Simulation summary

[r²SCAN] MoNiP2 (Pnma): color coordinate L* = 76, CIELAB a* (+ red, − green) = -2, CIELAB b* (+ yellow, − blue) = 3, C*ab = 4
[HSE06] Ba4Zr3TiO12 (P4/mmm), (101) surface, ending in half a plane of BaO over TiO2, from the bulk band edges: surface electron affinity χ = 2.9 eV
[r2SCAN+rVV10 with HSE06 band edges] Fm-3m calcium oxide (100) on an I4/mcm tribarium silicate (110) substrate: VBO (film − the substrate) = -0.32 eV, CBO (film − the substrate) = 0.05 eV
[r2SCAN+rVV10] La2TeS2 (Immm), evaluated at temperature T = 300 K: κph = 3.2 W m-1 K-1, lattice thermal conductivity κl in the absence of isotopic disorder = 3.2 W m-1 K-1, lattice thermal conductivity of a polycrystal with 100 nm grains = 2.3 W m-1 K-1, lattice heat diffusivity = 2.9 mm²/s, CV per unit volume = 1.10 MJ/(m³ K), heat-capacity-weighted mean anharmonic linewidth relative to frequency (%) = 6.7
[r2SCAN+rVV10] WSeS (P-3m1): heat capacity per unit mass at 300 K = 0.226 J/g·K
[r²SCAN] TlSbTeO6 (P312), +2% (0001) biaxial strain (remark: without LO-TO splitting): maximum zone-center phonon frequency (no LO-TO splitting) = 657 cm⁻¹
[r²SCAN] MgFe4Rh5 (P4/mmm), (110) facet, d_slab = 6.3 Å: electron work function = 4.7 eV
[r²SCAN] SrCa4(PO4)3F (P63): average Sr Bader charge = 1.66 e, average Ca Bader charge = 1.67 e, average P Bader charge = 3.86 e, average O Bader charge = -1.59 e, average F Bader charge = -0.85 e
[r2SCAN+rVV10] LaCo (R-3m): crystal density = 6.52 g/cm³
[r²SCAN] Hf3RhCu2 (Cmmm): bulk modulus B0 = 155 GPa
[r²SCAN] ScTaB4 (Pbam), (041) facet: electron work function = 4.1 eV
[r2SCAN+U] Rb2CeMnO4 (P2/m): bulk modulus B0 = 82 GPa
[PET-OMat-S (machine-learned potential)] Cd3Se2Te (Pmm2): orientation-averaged phonon thermal conductivity at 300 K = 3.908 W m-1 K-1, isotropic average of the lattice thermal conductivity tensor at 300 K in the absence of isotopic disorder = 3.951 W m-1 K-1
[r2SCAN+rVV10] Amm2 barium titanate (010)/I-42d copper gallium diselenide (101), fit 2: ideal work of separation = 0.799 J/m2, shortest interfacial contact distance = 1.89 Å, interface dipole barrier = -1.11 eV
[r²SCAN] La2Pt4GaAs3 (P-4m2): electric field gradient (EFG) Vzz at lanthanum nuclei = -3.49 ×10²¹ V/m², asymmetry parameter η of the La EFG tensor = 0.31, size of the La NMR quadrupolar coupling CQ = 17.4 MHz, highest ν_NQR(La) = 3.69 MHz, electric field gradient (EFG) Vzz at gallium nuclei = -5.79 ×10²¹ V/m², asymmetry parameter η of the Ga EFG tensor = 0.00
[PBEsol+DMFT] fct CoPt, Co-site Be (BeCo), on 1 of 16 sublattice sites: maximum PM-phase persistent d-shell moment = 1.399 μB, largest unscreened (instantaneous) d-shell local moment = 1.826 μB